DFT results

LaPdAu11 (space group C2/m) | DFT (r2SCAN) (remark: has imaginary modes) | most imaginary phonon frequency -9 cm-1 | highest phonon frequency 214 cm-1
La6SnSe5 (space group C2/m) | hybrid DFT (HSE06) | theoretical band gap 0.00 eV
Y$_2$FeAg (space group P4/mmm, no. 123) | DFT (LDA) | density of states within about 0.4 eV of the Fermi level 0.756 states/eV per atom | largest spin moment on one atom 0.000 μB
Tl$_4$PuO$_5$ (space group I4/m, no. 87) | r2SCAN+U | field gradient Vzz (Tl) 5.15 ×10²¹ V/m² | field gradient's asymmetry (Tl) 0.31